DFT results

Q: What does PBEsol+U give for tetragonal Cu2AlGaTe4 [I-4]?
A: The volume of the unit cell is 432.0 Å³, the number of atoms in the cell is 16 and the volume per atom is 27.00 Å³.

Q: What does PET-OMat-S+D3(BJ) (machine-learned potential) give for trigonal Y2O2Se [P-3m1]?
A: The unit cell volume is 85.32 Å³ and the number of atoms in the cell is 5.